Task: estimate the r2SCAN result for trigonal Mg$_3$ZrCu$_8$ (P3m1, trigonal).
Answer: shear modulus 46 GPa and Young's modulus 121 GPa

Q: What does r2SCAN give for the tetragonal Fe$_4$Al$_3$Si (1 1 0) surface (P4/mmm, tetragonal)?
A: The work function is 4.56 eV.

Q: What does r2SCAN+SOC give for monoclinic BiInSeS$_2$ (P2$_1$/m, monoclinic) (remark: The undoped crystal's own electrons and holes change the coefficient by 10 μV/K or more up to 10¹⁸ per cm³ at 900 K, and the second set's often at heavier doping and lower temperature too. Those values hang on the gap, and on giving electrons and holes the same relaxation time. r2SCAN usually makes a gap too narrow. HSE06 gives these bands a gap of 1.35 eV)?
A: The undoped Seebeck coefficient with scattering by density of states (600 K) is -861 μV/K and the undoped Seebeck coefficient with scattering by density of states (900 K) is -557 μV/K.

Q: What does r2SCAN give for monoclinic Zn$_8$AgAu (P2/m, monoclinic) (in the unit cell of Ni$_8$AgAu)?
A: The density of states within about 0.2 eV of the Fermi level is 0.244 states/eV per atom.

Task: estimate the r2SCAN result for zinc-blende GeSi (F$\bar{4}$3m, cubic).
Answer: relative energy of the rock-salt form 442 meV per atom

Q: What does r2SCAN+SOC give for electrons in Tl3V5O14 (P31m)?
A: The Seebeck coefficient at 600 K (doping 1e+18 per cm³) is -758 μV/K, the Seebeck coefficient at 600 K (doping 1e+19 per cm³) is -560 μV/K, the Seebeck coefficient at 600 K (doping 1e+20 per cm³) is -361 μV/K and the Seebeck coefficient at 600 K (doping 1e+21 per cm³) is -163 μV/K.

Task: estimate the r2SCAN+U result for NaFePO4 (Pnma).
Answer: shear modulus 46.7 GPa, Young's modulus 120 GPa, Poisson ratio 0.29, density 3.72 g/cm³, hydrostatic bulk modulus 94.5 GPa and universal anisotropy index 0.37
Experimentally, NaFePO4 (Pnma) has a density of 3.64 g/cm³ (marićite, calculated from X-ray cell).

Q: What does r2SCAN give for orthorhombic CrN (Cmcm, orthorhombic)?
A: The mean spins with what they induce (Cr) is 2.46 μB.

Q: What does r2SCAN give for Li2PaNpO6 (R-3)?
A: The effective density of valence states at 300 K is 9.9e+19 per cm³, the distance to the next valence band of its spin is 0.58 eV and the distance to the valence top of the other spin is 1.84 eV.

Task: estimate the PBEsol result for monoclinic ZrNi$_3$Ge$_2$Si$_2$ (Pm, monoclinic).
Answer: lowest optical phonon at the zone centre (negative if imaginary) 72.36 cm⁻¹

Task: estimate the r2SCAN+rVV10 result for defect chalcopyrite ZnIn$_2$Te$_4$.
Answer: hole mass (in the ab plane) 0.48 m_e and hole mass (along c) 0.57 m_e

Task: estimate the r2SCAN result for LaCu9Si4 (I4/mcm).
Answer: permittivity at 633 nm (ε1) 1.7 and permittivity at 633 nm (ε2) 30

Q: What does PBEsol+DMFT give for monoclinic Hf$_2$CoPt (P2$_1$/m, monoclinic)?
A: The largest lasting moment of a d shell in the paramagnet is 0.131 μB, the largest instantaneous moment of a d shell is 1.417 μB and the mass enhancement of the quasiparticles is 1.118.

Task: estimate the r2SCAN result for rhombohedral MgHf$_3$Ni$_8$ (R3m, rhombohedral).
Answer: mean interband ε2 from 800 to 2500 nm 54

Task: estimate the r2SCAN result for orthorhombic Ti$_8$MnGa$_2$ (Immm, orthorhombic).
Answer: plasma frequency 1.57 eV, rms Fermi velocity 1.62 ×10⁵ m/s, resistivity times mean free path 34.3 ×10⁻¹⁶ Ω m², lowest plasma frequency 1.30 eV, highest plasma frequency 1.88 eV and resistivity times mean free path along best axis 24.9 ×10⁻¹⁶ Ω m²

Task: estimate the r2SCAN result for Ca2Ir2Ga (C2/c).
Answer: unscreened plasma energy of free electrons 2.69 eV, least unscreened plasma energy over polarisations 2.38 eV, lowest plasmon 11.83 eV, sunlight absorbed by an opaque piece 52 %, daylight through a 10 nm film 30 % and width of hyperbolic range 0.00 eV

Q: What does HSE06+D3(BJ) give for trigonal Hf$_2$Sn$_3$S$_{10}$ (P$\bar{3}$m1, trigonal)?
A: The formation energy is -1.13 eV/atom.

Task: estimate the DD-RSH-CAM result for the V$_\text{O}$ defect in rhombohedral Ba$_3$ZnPtO$_6$ (R$\bar{3}$c, rhombohedral) (remark: further charges may be stable).
Answer: transition level above valence band (+2/+1) 1.16 eV, transition level below conduction band (+2/+1) 4.38 eV, transition level above valence band (+1/0) 2.18 eV and transition level below conduction band (+1/0) 3.35 eV

Q: What does r2SCAN+DMFT at 600 K with a fixed double counting give for hexagonal Pr$_3$Co$_{13}$B$_2$ (P6/mmm, hexagonal)?
A: The resistivity's change with a tenth of the assumed scattering rate is 26 % and the paramagnet's electronic thermal conductivity at 600 K by DMFT is 16.1 W/(m K).

Q: What does r2SCAN give for tetragonal LaOsGe$_3$ (I4mm, tetragonal)?
A: The electron phonon coupling lambda is 0.39, the three lowest branches share of lambda is 23 %, the superconducting temperature is 0.22 K, the superconducting temperature anisotropic is 0.25 K, the superconducting temperature by McMillan's formula is 0.25 K and the superconducting temperature by Allen and Dynes formula is 0.25 K.

Task: estimate the r2SCAN+rVV10 result for triclinic C$_{20}$H$_{36}$N$_4$O$_{10}$ (P$\bar{1}$, triclinic).
Answer: elastic constant (C44) 9.9 GPa, elastic constant (C55) 19.1 GPa, elastic constant (C66) 18.0 GPa, elastic constant (C14) 8.6 GPa, elastic constant (C15) -15.4 GPa and elastic constant (C16) -14.8 GPa

Q: What does r2SCAN+rVV10 with HSE06 band edges give for Os (0001) bonded to KBr (110) (rock salt type)?
A: The electron barrier is 2.40 eV.

Q: What does r2SCAN+rVV10 give for glassy Zn$_{0.53}$Sn$_{0.38}$Ga$_{0.09}$O$_x$ (remark: a learned potential made the glass)?
A: The mean Born charge (Ga) is 2.99 e, the mean Born charge (O) is -2.06 e, the mean Born charge (Sn) is 3.95 e and the mean Born charge (Zn) is 2.19 e.

Task: estimate the r2SCAN result for cubic ScMgRhGa (F$\bar{4}$3m, cubic).
Answer: electrons per atom (filled shells, Ga 4p) 2.9 and band centre from the Fermi level (filled shells, Ga 4p) -2.70 eV